{"formula": "clinopyroxene MgGeO3", "sg": "C2/c", "xc": "DFT-PBE", "cell volume [Å³]": 451.4, "number of atoms in the cell": 40}
{"formula": "cubic Zn₄RuY", "sg": "#216", "xc": "HISS+SOC", "unit cell volume [Å³]": 372.3, "number of atoms in the cell": 24, "volume per atom [Å³]": 15.51}
{"formula": "Na2TiWO6", "sg": "R3", "xc": "LDA+U", "remark": "doubtful", "unit cell volume (hexagonal axes) [Å³]": 326.0, "number of atoms in the cell": 30}
{"formula": "MgCuAgTiS4", "sg": "I-4", "xc": "PET-OMat-S+D3(BJ) (machine-learned potential)", "volume of the conventional unit cell (Z = 2) [Å³]": 328.6}
{"formula": "tetragonal IrTa₈", "sg": "#139", "xc": "DFT-PBEsol", "volume of the conventional unit cell (18 atoms) [Å³]": 308.3, "volume per atom [Å³]": 17.13}
{"formula": "cubic TlLiGe", "sg": "#216", "xc": "DFT-r2SCAN", "cell volume V [Å³]": 269.4, "number of atoms in the cell": 12, "volume per atom [Å³]": 22.45}
{"formula": "orthorhombic In₃GaSb₂As₂", "sg": "#25", "xc": "DFT-PBEsol", "volume of the conventional unit cell [Å³]": 238.7, "number of formula units Z": 1}
{"formula": "rhombohedral Be₂Mg₅Se₃Te₄", "sg": "#160", "xc": "DFT-r2SCAN", "unit cell volume (hexagonal axes, 42 atoms) [Å³]": 1145}